formula  space group  functional  result
GdInO3  P63cm  r²SCAN with independent particles and HSE06's gap  Abbe number 28.7; spread of the onset of absorption between polarisations 0.21 eV; electronic permittivity by independent particles 3.91; limiting solar efficiency of a film 30 nm thick 0.027 %; absorption coefficient at 589 nm 0.00 per μm
triclinic Re3CsO6F10  P-1, no. 2  r²SCAN with independent particles and HSE06's gap  Abbe number 32.1; spread of the onset of absorption between polarisations 0.28 eV; electronic permittivity by independent particles 2.93; limiting solar efficiency of a film 500 nm thick 0.0 %; absorption coefficient at 589 nm 0.00 per μm